Computed values

| Compound | Symmetry | Case | Functional | Remark | Result |
|---|---|---|---|---|---|
| Sr3TeS2 | P-3m1 | at 300 K | r²SCAN+rVV10 | - | lattice thermal conductivity κL 4.7 W/m·K; κ_lat without phonon-isotope scattering 4.7 W/m·K; lattice thermal conductivity κL for 100 nm grains 3.2 W/m·K; lattice thermal diffusivity αL 3.6 mm²/s; CV 1.31 MJ/(m³ K); heat-capacity-weighted relative anharmonic linewidth (% of phonon frequency) 1.3 |
| TlY₂RbSe₄ | P-6m2 | under biaxial strain of +1% in the (11-20) plane | SG4 | doubtful | effective mass of electrons 0.65 m₀ |
| MnMgCu₂S₄ | I-42m | - | r2SCAN | - | bulk modulus K 71 GPa |
| ordered CuIn₀.₅Al₀.₅Se₂ | I-4 | In antisite on the Cu site (In_Cu), 2c site (0, 0.5, 0.25) | r²SCAN with HSE06 band edges | - | no. of unpaired e⁻ (charge +2) 0.00; no. of unpaired e⁻ (charge +1) 1; no. of unpaired e⁻ (charge 0) 0.00 |
| Ti₂La₂SiO₉ | C2/m | - | r2SCAN | - | effective mass of electrons 2.50 m₀ |
| C2H9CoNO7P2 | P-1 | - | HSE06 | - | maximum absolute site-projected moment within Co spheres 2.63 μ_B |
| SiS₂ | P-4m2 | (001) slab | r²SCAN+rVV10 | - | surface ionization energy 5.87 eV |
| SbSe | Imm2 | - | HSE06 | - | calculated energy gap including spin-orbit interaction 0.05 eV |
| Te₀.₃₆As₀.₃₄Ge₀.₃ glass | - | - | r²SCAN with HSE06's shift | a learned potential made the glass; this method failed a lab check: Tauc gap, between like materials | calculated Tauc gap 0.656 eV |
| ferroelectric orthorhombic HfO₂ | - | interstitial Si atom (Siᵢ), under the most favorable growth conditions for the defect | r²SCAN with HSE06 band edges | - | defect formation energy with EF halfway between the VBM and CBM 2.50 eV |
| InAg₂Sr | F-43m | - | PBEsol | - | E_f -0.12 eV atom⁻¹ |
| BeMgK₂As₂ | Ibam | - | r²SCAN shifted to the HSE06 gap | - | long-wavelength index of refraction 2.61; ε∞ 6.79; index of refraction n for 589 nm light 3.00; long-wavelength birefringence 0.102; birefringence at 589 nm 0.227; photon energy hν at the 1 per micron onset of direct absorption 2.10 eV |
| LaSbS2Br2 | P21/c | F on S's site, site 4e at 0.16 0.07 0.81, in the growth that favours it most | r²SCAN+rVV10 with HSE06 band edges | - | defect formation energy with EF halfway between the VBM and CBM 1.18 eV |
| Sr2CaBi2 | P-3m1 | (10-10) surface, ending in half a plane of Ca over SrBi | r²SCAN+rVV10 | - | surface formation energy 0.63 J/m2 |
| stannite-type ZnCu₂GeSe₄ | - | - | r2SCAN | - | avg. Bader vol. (Cu) 15.0 Å3; avg. Bader vol. (Zn) 14.9 Å3; avg. Bader vol. (Ge) 16.6 Å3; avg. Bader vol. (Se) 28.1 Å3 |
| Mn4Co3Ru | Pmmm | - | r2SCAN | - | ρλ along the worst axis 16.5 ×10⁻¹⁶ Ω m²; transport spin polarization 42 % |
| kagome Sn₂Fe₃ | R-3m | - | r2SCAN | - | Fe 3d orbital occupancy per atom 6.8; centroid of the occupied Fe 3d PDOS (EF = 0) -2.62 eV; Sn 5s orbital occupancy per atom 1.5; centroid of the occupied Sn 5s PDOS (EF = 0) -7.86 eV; Sn 5p orbital occupancy per atom 2.9; centroid of the occupied Sn 5p PDOS (EF = 0) -3.59 eV |
| ordered Mg₀.₅Cd₀.₅SiP₂ | I-4 | 300 K | r2SCAN | - | force from third-order IFCs as % of that from second-order IFCs at classical thermal displacements 16; percentage contribution of four-phonon processes to the scattering of heat-carrying phonons 8; coherences' conductivity κC as a percentage of total lattice thermal conductivity 1 |
| MoNbB₂ | Pmc2₁ | - | SG4 | - | volume per atom 10.7 Å³ per atom |
| YbTe₃O₈ | P-1 | - | r2SCAN | - | magnetic moment per atom 0.00 μB/atom |
| CuCaSiGe₂ | I4mm | - | AM05 | - | volume per atom 18.1 Å³ per atom |
| AuRbS | Cmcm | - | r²SCAN and r²SCAN+rVV10 | - | ε∞ 4.34; phonon contribution to the static permittivity 3.07; refractive index n 2.08; birefringence 0.501; reflectivity below the band gap 0.124; electronic polarizability 10.9 Å³ per formula unit |
| AgAuSc | I4mm | +2% uniaxial deformation along [110] | PBEsol | - | lowest ω_opt(Γ) (< 0 if imaginary) 103.0 1/cm |
| MgLaNi2P2 | P-3m1 | -0.5% biaxial strain in the (11-20) plane | MACE-MPA-0 (machine-learned potential) | - | E_strain 0.431 meV/atom; average in-plane stress (tensile positive) -0.841 GPa |